DFT results

compound  space group  theory  remark  result
Rh2CoPb  I4/mmm  HSE  another spin order may be lower  magnetic moment 2.45 μB per formula unit
Mg3CdSe4  I-42m  r2SCAN+rVV10  -  total magnetic moment per formula unit 0.00 μB
Mg5FeRh6  P4/mmm  r²SCAN  -  net moment 4.56 μB per formula unit
KAs2O3I  R3m  r2SCAN+rVV10  -  magnetic moment 0.00 μB per formula unit
LaIr2Si2  I4/mmm  r²SCAN  -  magnetic moment 0.00 μB per formula unit
SrPbFeNbO6  F-43m  SCAN  not the ground state  magnetic moment 5.0 μB per formula unit
Ag15B16AtO32  P1  r2SCANh  -  total spin moment per formula unit 0.00 μB
SrPb2F6  P-3m1  r²SCAN  -  total magnetic moment 0.00 μB per formula unit
TaNiPt14  P4/mmm  r²SCAN  -  total magnetic moment 0.00 μB/formula unit
ScNiZn  Cmcm  r²SCAN  -  magnetic moment per formula unit 0.00 μB
Pr3Tm  Pm-3m  r²SCAN  4f moments left out  total spin moment per formula unit 0.00 μB
RhTiS3  P21/m  r2SCAN+rVV10  -  net magnetic moment 0.00 μB per formula unit
AgSn4As4P  R-3m  r2SCAN+rVV10  -  net moment 0.00 μB per formula unit
RhPtCu2  P4/mmm  GGA-PBE  -  magnetic moment 0.48 μB per formula unit
RbNa2Fe2F7  I4/mmm  PBE+U  -  total magnetic moment 0.00 μB per formula unit
CuGeSi3  P-3m1  SCAN  -  total magnetic moment 0.00 μB/formula unit
C14 Laves phase NbFe2  P63/mmc  BLYP  -  total magnetic moment 1.00 μB/formula unit
Fe2Ir  Cmcm  r²SCAN  not the ground state  magnetic moment 5.24 μB/formula unit
TaNbO4  I41md  r²SCAN  -  net moment per formula unit 0.00 μB
Mn2TiMoO6  P1  r2SCAN+U  -  net moment per formula unit 0.00 μB
Tb6Zr6N11  P-31m  r²SCAN  4f moments left out  total spin moment 0.00 μB per formula unit
V6WRu  P4/mmm  r²SCAN  the magnetic order is undecided  magnetic moment per formula unit 0.00 μB
Au2InGa2Sn  Fmm2  r2SCAN+rVV10  -  net magnetic moment 0.00 μB per formula unit
Hg3ZrSe2Cl6  P21/c  r2SCAN+rVV10  -  total spin moment 0.00 μB per formula unit